Simulation summary

tetragonal La-Au-Al compound LaAu4Al4 (P4_2/nmc) by r2SCAN → Fermi-level density of states 0.38 per eV per atom
tetragonal Ba-Zn-In-Ga compound Ba2Zn4In3Ga (P-4m2) by r2SCAN → Fermi-level density of states 0.41 per eV per atom